Simulation summary

When YScO4 (Cm) is calculated with PBEsol, the lowest optical phonon at the zone centre (negative if imaginary) is 163.8 cm⁻¹, the mean electronic relative permittivity is 4.587 and the long-wavelength refractive index (mean over directions) is 2.142.